Computed values

Within r2SCAN, cubic AlRuCoTi in F-43m, no. 216 is found to have an energy above the ground-state hull of 0.0 meV/atom, a cohesion energy of 5.57 eV per atom and a ρ of 7.53 g/cm3.
Within r2SCAN, Ca3Ga2P4 in C2/c is found to have an energy above the ground-state hull of 0.0 meV/atom, a cohesion energy of 3.88 eV per atom and a ρ of 3.18 g/cm3. Measurements on Ca3Ga2P4 (C2/c) find a density of 3.174 g/cm³ (monoclinic, single crystal, 200 K, X-ray density).
hexagonal Mg3BN3 in P63/m, no. 176 was studied in r2SCAN, where its energy above the ground-state hull equals 40 meV/atom, its cohesion energy equals 4.68 eV per atom and its ρ equals 2.96 g/cm3. Experiment gives Mg3BN3 (tetragonal, high-pressure phase) a density of 2.8 g/cm³ (calculated from lattice parameters).
Within r2SCAN+rVV10, orthorhombic C3H7NO2 in P212121, no. 19 is found to have an energy above the ground-state hull of 116 meV/atom, a cohesion energy of 4.34 eV per atom and a ρ of 1.42 g/cm3.
Within r2SCAN+rVV10, Tl3NdTm2Se6 in C2/m (remark: 4f levels left out) is found to have an energy above the ground-state hull of 4 meV/atom, a ρ of 7.60 g/cm3 and an E_form (SOC) of -1.555 eV per atom.
Within r2SCAN+rVV10, defect chalcopyrite Ga2ZnTe4 in I-4, no. 82 is found to have an energy above the ground-state hull of 0.0 meV/atom, a cohesion energy of 2.98 eV per atom, a ρ of 5.64 g/cm3 and an E_form (SOC) of -0.439 eV per atom. Experiment gives it a density of 5.67 g/cm³ (defect chalcopyrite, structure type marked uncertain).
Li4RaBi2 in R-3m was studied in r2SCAN+rVV10, where its energy above the ground-state hull equals 0.0 meV/atom, its cohesion energy equals 2.67 eV per atom, its ρ equals 5.94 g/cm3 and its E_form (SOC) equals -0.757 eV per atom.
monoclinic ScYO2Se in P21/m, no. 11 was studied in r2SCAN, where its energy above the ground-state hull equals 5 meV/atom, its cohesion energy equals 6.60 eV per atom and its ρ equals 4.73 g/cm3.
rhombohedral Ba2SeS in R-3m, no. 166 was studied in r2SCAN+rVV10, where its energy above the ground-state hull equals 4 meV/atom, its cohesion energy equals 4.98 eV per atom and its ρ equals 4.67 g/cm3.
Within r2SCAN+rVV10, Bi5CuS8 in F-43m is found to have an energy above the ground-state hull of 91 meV/atom, a cohesion energy of 3.30 eV per atom, a ρ of 6.14 g/cm3 and an E_form (SOC) of -0.226 eV per atom.
monoclinic C5H2F4N2 in P21/c, no. 14 was studied in r2SCAN+rVV10, where its energy above the ground-state hull equals 248 meV/atom, its cohesion energy equals 5.01 eV per atom and its ρ equals 2.02 g/cm3.
Within r2SCAN+rVV10, tetragonal Cd4MgTe5 in I-4m2, no. 119 is found to have an energy above the ground-state hull of 1 meV/atom, a cohesion energy of 2.58 eV per atom, a ρ of 5.37 g/cm3 and an E_form (SOC) of -0.610 eV per atom.
orthorhombic WPO5 in P212121, no. 19 was studied in r2SCAN+U, where its energy above the ground-state hull equals 18 meV/atom and its ρ equals 4.61 g/cm3.
monoclinic RaCm2Si2S8 in Cc, no. 9 was studied in r2SCAN+rVV10, where its energy above the ground-state hull equals 4 meV/atom, its cohesion energy equals 5.06 eV per atom, its ρ equals 5.39 g/cm3, its total magnetic moment equals 14 μB per formula unit and its E_form (SOC) equals -1.647 eV per atom.
Within r2SCAN, monoclinic PtCuLa2O6 in P21/c, no. 14 is found to have an energy above the ground-state hull of 8 meV/atom, a cohesion energy of 5.71 eV per atom, a ρ of 8.33 g/cm3 and an E_form (SOC) of -2.269 eV per atom.
Within r2SCAN, monoclinic PuNpNa2N4 in P2/m, no. 10 is found to have an energy above the ground-state hull of 0.0 meV/atom, a cohesion energy of 4.69 eV per atom, a ρ of 8.21 g/cm3 and an E_form (SOC) of -1.134 eV per atom.
orthorhombic TiTb2O5 was studied in r2SCAN (remark: 4f levels left out), where its energy above the ground-state hull equals 0.0 meV/atom and its ρ equals 6.83 g/cm3.
Within r2SCAN+U, triclinic FeSb4O12 in P1, no. 1 is found to have an energy above the ground-state hull of 114 meV/atom, a ρ of 5.93 g/cm3 and an E_form (SOC) of -1.413 eV per atom.
cubic N2H8PtI6 in Fm-3m, no. 225 was studied in r2SCAN+rVV10, where its energy above the ground-state hull equals 0.0 meV/atom, its cohesion energy equals 2.94 eV per atom, its ρ equals 4.81 g/cm3 and its E_form (SOC) equals -0.397 eV per atom. Experimentally, it has a density of 4.61 g/cm³ (298 K).
trigonal CsFeSe2O8 in P-3m1, no. 164 was studied in r2SCAN+U, where its energy above the ground-state hull equals 46 meV/atom and its ρ equals 3.63 g/cm3.
Within r2SCAN+U+rVV10, monoclinic C6H10CoN2O8 in C2/c, no. 15 is found to have an energy above the ground-state hull of 141 meV/atom and a ρ of 2.00 g/cm3.
Within r2SCAN+rVV10, cubic GaNaFr2Cl6 in Fm-3m, no. 225 is found to have an energy above the ground-state hull of 10 meV/atom, a ρ of 4.52 g/cm3 and an E_form (SOC) of -1.967 eV per atom.
Within r2SCAN, triclinic Li4B9S9 in P-1, no. 2 is found to have an energy above the ground-state hull of 0.0 meV/atom, a cohesion energy of 4.80 eV per atom and a ρ of 1.78 g/cm3.
Within r2SCAN, cubic Cs3B13H16 in P23, no. 195 is found to have an energy above the ground-state hull of 33 meV/atom, a cohesion energy of 4.15 eV per atom and a ρ of 1.94 g/cm3.